Calculated properties

According to HISS, Cr4Mn2CAs (P-3m1) has a near-Fermi-level density of states (DOS, window half-width ≈ 0.2 eV) of 0.459 states/eV per atom. According to vdW-DF3-opt2, a slab cut parallel to the (100) plane of Mg2BaGe2 (~9 Å thick, outermost Mg replaced by Cd) has a near-Fermi-level density of states (DOS, window half-width ≈ 0.2 eV) of 0.398 states/eV per atom. According to HSE06, the In2YBa(110) surface (No. 123) (11.0-Å-thick slab) has a near-Fermi-level density of states (DOS, window half-width ≈ 0.2 eV) of 0.397 states/eV per atom. According to vdW-DF-C09, WTa2B6 (No. 166) (uniaxial [11-20] strain of -1%) has a near-Fermi-level density of states (DOS, window half-width ≈ 0.2 eV) of 0.354 states/eV per atom. According to PBEsol, MgYPdAg (F-43m) has a near-Fermi-level density of states (DOS, window half-width ≈ 0.2 eV) of 0.628 states/eV per atom, an average Fermi velocity of 6.065 10⁵ m/s, a modulus of rigidity (Hill average) of 20.51 GPa, an aggregate Young's modulus Y (VRH) of 57.00 GPa, a c11 of 113.2 GPa and a c12 of 72.40 GPa. According to PBEsol, Mn4LaCaAs4 (No. 123) has a near-Fermi-level density of states (DOS, window half-width ≈ 0.2 eV) of 0.545 states/eV per atom, a spin polarization around the Fermi energy of -23.32 %, a modulus of rigidity (Hill average) of 42.24 GPa, an aggregate Young's modulus Y (VRH) of 110.6 GPa, a c11 of 158.0 GPa and a c12 of 96.74 GPa. At the SOGGA level, In4AgTi5 (No. 123) shows a near-Fermi-level density of states (DOS, window half-width ≈ 0.2 eV) of 0.860 states/eV per atom. At the r2SCAN level, Ni3SbI3 (No. 6) (fixed Zn3SbI3 cell) shows a near-Fermi-level density of states (DOS, window half-width ≈ 0.2 eV) of 0.693 states/eV per atom, a spin polarization around the Fermi energy of -12.74 % and a maximum site-projected spin moment of 1.183 μ_B. According to rSCAN, HfPdTe4 (P-3m1) has a near-Fermi-level density of states (DOS, window half-width ≈ 0.2 eV) of 0.278 states/eV per atom. At the SG4 level, NiAs-type SnPt (-0.75% biaxial strain parallel to (0001)) shows a near-Fermi-level density of states (DOS, window half-width ≈ 0.2 eV) of 0.355 states/eV per atom, an average Fermi velocity of 9.902 10⁵ m/s, a strain energy of 1.846 meV atom⁻¹ and an average of the two in-plane principal stresses (tension taken as positive) of -2.084 GPa. At the HSE06 level, PdTa3 (No. 65) (under 8 GPa pressure) shows a near-Fermi-level density of states (DOS, window half-width ≈ 0.2 eV) of 0.756 states/eV per atom and an average Fermi velocity of 4.760 10⁵ m/s. At the HSE06 level, PdLaSi2 (No. 63) (+2.25% biaxial strain parallel to (001)) (remark: doubtful: the k-mesh, or the interpolation on it, may be too coarse) shows a near-Fermi-level density of states (DOS, window half-width ≈ 0.2 eV) of 0.348 states/eV per atom. According to r2SCAN, InHf3O (No. 63) (+3% biaxial strain parallel to (001)) has a near-Fermi-level density of states (DOS, window half-width ≈ 0.2 eV) of 0.489 states/eV per atom and an average of the two in-plane principal stresses (tension taken as positive) of 6.085 GPa. According to optB86b-vdW, the (110) surface of ScZrNi2 (Fm-3m) (8.9 Å film) has a near-Fermi-level density of states (DOS, window half-width ≈ 0.2 eV) of 0.932 states/eV per atom. At the rMS-RPBEl level, the Zn2LaMg2(100) surface (No. 139) (8.6-Å-thick slab) shows a near-Fermi-level density of states (DOS, window half-width ≈ 0.2 eV) of 0.777 states/eV per atom. According to PBEsol, Al4N3P (Amm2) has a near-Fermi-level density of states (DOS, window half-width ≈ 0.2 eV) of 0.077 states/eV per atom, a modulus of rigidity (Hill average) of 76.01 GPa, an aggregate Young's modulus Y (VRH) of 194.8 GPa, a VRH Poisson's ratio of 0.281, a Vickers hardness H_V from an empirical formula of 11.48 GPa and a polycrystalline longitudinal sound velocity of 9.167 km s⁻¹.